Calculated properties

[r2SCAN with HSE06 band edges] tricalcium tungstate (Ca3WO6) [R-3], La_Ca (remark: further charges may be stable): zero-phonon line for hole capture in charge state 0 = 3.75 eV, Franck–Condon shift for hole capture at charge 0 = 0.91 eV, average phonon energy ⟨ħω⟩ for hole trapping at a defect of charge 0 = 81 meV, lower-bound Huang-Rhys factor for capture of a hole by the defect with charge 0 = 11.3, classical barrier for nonradiative hole capture in charge state 0 = 2.23 eV, peak emission energy Eem for hole capture at charge 0 (if radiative) = 2.84 eV
[r2SCAN+rVV10] Tl3Nd2PmSe6 [C2/m]: Bader volume averaged over Tl sites = 31.1 Å³, Bader volume averaged over Nd sites = 20.1 Å³, Bader volume averaged over Pm sites = 19.4 Å³, Bader volume averaged over Se sites = 35.0 Å³
[r2SCAN+rVV10] La4Ni2ThTe8 [I-4]: volume = 29.9 Å^3/atom
[HSE06] TaBO4 [I41/amd]: formation energy from the elements = -2.80 eV per atom
[HSE06 + SOC] Ba2Ca2BiPO [I4mm], holes in the valence band: max. power factor/τ (T = 300 K) = 4.8 ×10¹⁰ W/(m K² s), max. power factor/τ (T = 600 K) = 10 ×10¹⁰ W/(m K² s), max. power factor/τ (T = 900 K) = 14 ×10¹⁰ W/(m K² s)
[r2SCAN] Ca2NiSn8 [P4/mmm]: abs. cross section per particle volume (small sphere in water, 400–700 nm) = 11 μm²/μm³, abs. cross section per particle volume (small sphere in water, 700–1350 nm) = 2.1 μm²/μm³
[r2SCAN] Sc6AsS3 [P21/m]: shear elastic modulus = 49 GPa, Young's modulus E = 125 GPa
[r2SCAN] Na4PbO4 [P-1], at 300 K: median free path of the heat carriers = 26 nm, median speed of heat-carrying phonons = 2.2 km s⁻¹, median τph (heat carriers) = 11 ps